Calculated properties

compound, symmetry, case, theory, remark, result
Ga3NP2, #186, in the unit cell of Al3NP2, PBEsol+D3(BJ), -, calculated bandgap 0.00 eV
Ti0.54Nb0.4Hf0.06O2.2 glass, -, -, DFT (r2SCAN), a learned potential made the glass, zero-frequency dielectric constant 27.158
NaK3Rb2F6, #5, -, DFT (r2SCAN), -, ε∞ (isotropic average) 1.935; zero-frequency electronic refractive index (directional average) 1.391
C18H18INOS, #2, -, r2SCAN+rVV10, -, hull distance 177 meV per atom; cohesive energy 4.90 eV atom⁻¹; mass density 1.69 g/cm3; formation energy with SOC -0.074 eV atom⁻¹
Ga3Zn4Th, #123, -, DFT (r2SCAN), -, bare plasma frequency ωpl 4.73 eV; √⟨v_F²⟩ 8.53 ×10⁵ m/s; ρλ 20.5 ×10⁻¹⁶ Ω m²; lowest plasma frequency ωp 3.28 eV; maximum plasma frequency 5.31 eV; ρλ product along the best axis 17.1 ×10⁻¹⁶ Ω m²
HfHgS2, #166, -, hybrid DFT (HSE06), -, calculated bandgap 0.52 eV
PuCsGeS3, #11, -, r2SCAN+rVV10, -, effective electron mass in the b direction 0.19 m_e; electron effective mass in a direction tilted 10 degrees from the a axis 8.9 m_e; electron effective mass along a direction 10° from the reciprocal axis c* 19 m_e
ordered Mg0.5Hg0.5Te, #122, -, r2SCAN+rVV10, -, "Pugh's ratio B/G 3.12; speed of longitudinal sound waves 3.14 km s⁻¹; transverse elastic wave velocity vt 1.49 km s⁻¹; average sound velocity 1.68 km s⁻¹; T_Debye 154 K; κL,min 0.32 W/m-K"
Ca2GeSe4, Pnma, -, DFT (r2SCAN), -, average volume per atom 29.1 A^3/atom
TaHfVS6, #146, -, rev-vdW-DF2, -, mass density 5.671 g/cm3; average nearest-neighbor distance ⟨dNN⟩ 2.437 Å; a 5.943 Å; cell parameter along the c axis 17.31 Å; mean bond length between the S site and its 3 nearest neighbours 2.466 Å
CuKS, #62, "K(i) defect, in the growth environment that most promotes this defect", r2SCAN+rVV10 with HSE06 band edges, -, formation energy E_f of the defect with charge +1 for a Fermi level at the top of the valence band -0.53 eV; formation energy E_f of the defect with charge 0 for a Fermi level at the top of the valence band 2.21 eV
Ir2PdHgO6, #65, -, DFT (r2SCAN), -, D(EF) 0.51 per eV per atom